compound & space group & method & result \\
\hline
Cs2MgTe4Ti & I-42m & PET-OMat-S (machine-learned potential) & elastic stiffness c44 5.07 GPa; Hill-averaged Poisson ratio 0.291; polycrystalline P-wave velocity 2.366 km s⁻¹; transverse wave speed c_T in a polycrystalline solid 1.284 km s⁻¹; elastic Debye temperature θ_D 124.4 K \\
K3CaPu2O9 & P-3m1 & r2SCAN meta-GGA & spin contribution to the total magnetic moment with SOC 0.90 μB per formula unit \\